- chalcopyrite MgSnAs2, H in an interstitial position: r²SCAN (remark: may include the filling of a band) E_b of one added H atom -1.50 eV